Calculated properties

RbMnScSe3 (Cmcm) was studied in r2SCAN+rVV10, where its formation energy equals -1.6 eV per atom.